Calculated properties

The point defect H_{i} in RbBS3 in P21/c, no. 14 was studied in r²SCAN with HSE06 band edges, where its zero phonon line (electron capture at charge 0) equals 1.89 eV, its relaxation energy (electron capture at charge 0) equals 0.75 eV, its mean phonon energy (electron capture at charge 0) equals 47 meV, its lower bound on the Huang Rhys factor (electron capture at charge 0) equals 16.1, its classical barrier to nonradiative capture (electron capture at charge 0) equals 0.43 eV and its emission peak if radiative (electron capture at charge 0) equals 1.14 eV.
Mn2VSbO6 in P1, no. 1 was studied in r²SCAN+U, where its largest atomic moment equals 4.17 μB and its magnetisation equals 0.20 T.